Computed values

NbFeSb [F-43m] by derived from r2SCAN and from the RPA on the volume (on r2SCAN's orbitals) => contraction due to the RPA correction -0.7 %
kyawthuite (BiSbO4) [C2/c] by derived from r2SCAN and from the RPA on the volume (on r2SCAN's orbitals) => contraction due to the RPA correction 1.3 %